First-principles data

triclinic cesium mercury fluoride Cs2Hg2F7 (P-1) by r²SCAN → calculated direct gap Eg^dir 0.37 eV, calculated SOC-corrected band gap 0.28 eV
Ba3CaBi6Se13 (P21/m) by r2SCAN+rVV10 → calculated direct gap Eg^dir 0.72 eV, calculated SOC-corrected band gap 0.37 eV